compound  space group  method  Curie–Weiss temperature [K]  observed
Cu2BiLiO4  #129  DFT (r2SCAN)  -181  -
Pd2RhY8  #12  DFT (r2SCAN)  35  -
NiCoMo  #44  DFT (r2SCAN)  -358  -
C10H12Cl4MnN2  #2  r²SCAN+rVV10  0.24  -
Mo3KCs2F12  #166  r²SCAN+U  -5.8  -
KCo(HCO2)3  C2/c  r²SCAN+U  1.5  -
CoS  #83  DFT (r2SCAN)  -930  CoS (P63/mmc): Curie-Weiss temperature = -645 K
OsLu2LiO6  #14  DFT (r2SCAN)  -129  -
W2FeTlO8  #164  r²SCAN+U  -7.2  -